* MnBr2·2H2O [C2/m]: r²SCAN+U+rVV10 ∂Eg/∂p 80.4 meV/GPa, computed band gap volume deformation potential -1.62 eV, computed slope of the minimum direct gap vs. ln(V/V0) -1.72 eV, slope of ln(magnetic moment) vs. ln(volume) 0.03, bulk modulus B 20.2 GPa